{"formula": "GaAlO3", "sg": "R-3, No. 148", "xc": "HSE06 hybrid DFT", "net moment per formula unit [μB]": 0.00}
{"formula": "NaCuO", "sg": "I4/mmm, No. 139", "xc": "r2SCAN meta-GGA", "net moment per formula unit [μB]": 0.00}
{"formula": "LuTiGe", "sg": "I4/mmm", "xc": "r2SCAN meta-GGA", "net moment per formula unit [μB]": 1.70}
{"formula": "Ni4B3", "sg": "C2221, No. 20", "xc": "r2SCAN meta-GGA", "net moment per formula unit [μB]": 0.00}
{"formula": "Ni3Co4Ge2", "sg": "P-3m1, No. 164", "xc": "HSE06 hybrid DFT", "remark": "another spin order may be lower", "net moment per formula unit [μB]": 9.72}
{"formula": "ZrFeNi3Pd", "sg": "R3m, No. 160", "xc": "r2SCAN meta-GGA", "remark": "another spin order may be lower", "net moment per formula unit [μB]": 4.00}
{"formula": "SmNi2P2", "sg": "I4/mmm, No. 139", "xc": "r2SCAN meta-GGA", "remark": "4f moments left out", "net moment per formula unit [μB]": 0.00}
{"formula": "Y3VO7", "sg": "C2221, No. 20", "xc": "PBE+U", "net moment per formula unit [μB]": 0.00}